DFT results

Calculations on Ca4Pd2Ag3 (P-3m1) with r²SCAN yield a shear modulus G of 18.5 GPa, a Young's modulus of elasticity of 49.3 GPa, a Poisson's ratio ν of 0.33, a mass density of 5.63 g/cc, an incompressibility K of 46.6 GPa and an A^U of 0.20. With r2SCAN+rVV10 with HSE06 band edges, we obtain for orthorhombic Ir$_2$Si(010) on top of trigonal Te(10$\bar{1}$0) (remark: this method failed a lab check: a barrier's change between two metals on one substrate) an electron barrier height of 0.39 eV and a hole barrier height of 0.02 eV. With r²SCAN, we obtain for Ca5Sb3 on ZnO(0001) an interfacial energy γ of -1.84 J m⁻². Calculations on CrPdAs (No. 189) with r²SCAN yield a magnetisation μ$_{0M}$ of 0.79 T and a spin polarization at the Fermi level of 49 %. With GGA-PBEsol, we obtain for spinel MgTi$_2$O$_4$ (uniaxially strained by +2% along [001]) a lowest optical phonon frequency at Γ (imaginary shown as negative) of 168.8 cm^-1. With r²SCAN, we obtain for Ge$_2$B$_2$O$_5$ (No. 1) (remark: signs depend on the cell's orientation) an EO coefficient r11 of -2.21 pm/V, an EO coefficient r23 of -0.65 pm/V, an EO coefficient r21 of -0.57 pm/V, an EO coefficient r33 of -0.47 pm/V, an EO coefficient r32 of 0.42 pm/V and an EO coefficient r52 of -0.35 pm/V. Calculations on Cu2ZnGeTe4 (I-4) with r²SCAN yield a ΔE$_f$ of -0.23 eV per atom. With r²SCAN, we obtain for La$_2$RhIrIn$_4$ (No. 38) an ε$_2$ at 0.5 eV excluding the intraband (Drude) term of 53, an ε$_2$ at 0.75 eV excluding the intraband (Drude) term of 30, an ε$_2$ at 1 eV excluding the intraband (Drude) term of 18, an ε$_2$ at 1.25 eV excluding the intraband (Drude) term of 17, an ε$_2$ at 1.5 eV excluding the intraband (Drude) term of 20 and an ε$_2$ at 2 eV excluding the intraband (Drude) term of 20.